Computed values

La2Rh5PdB4 (Pmmm, No. 47), spin-orbit: if heavy by anisotropic Eliashberg theory in r2SCAN => anisotropic Eliashberg Tc (r2SCAN, with any spin-orbit correction) 2.8 K
Sc5SiSe5 (Cm, No. 8), spin-orbit: if heavy by anisotropic Eliashberg theory in r2SCAN => anisotropic Eliashberg Tc (r2SCAN, with any spin-orbit correction) 0.0 K